Calculated properties

alpha-alumina (space group #167) / SevenNet-l3i5+D3(BJ) (machine-learned potential) / volume of the unit cell (hexagonal axes): 257.6 Å³ / number of atoms in the cell: 30 / volume per atom: 8.588 Å³
K3Ca2NbO6 (space group #12) / r²SCAN / volume of the unit cell (24 atoms): 358.1 Å³